Simulation summary

crystal & space group & case & method & result \\
\hline
Cs2InSb & P21/m & +1% uniaxial strain along [010], other dimensions held & DFT-HSE06 & nearest-neighbor distance averaged over all atoms 3.440 Å; minimum first-shell distance around In 2.943 Å; largest In–ligand distance in the first coordination shell 2.943 Å \\
Rb4Mg2SnSi & Amm2 & on the lattice of Cs4Mg2SnSi & DFT-r2SCAN & nearest-neighbor distance averaged over all atoms 3.324 Å; ⟨d⟩ from the Rb site to its 15 NNs 4.308 Å \\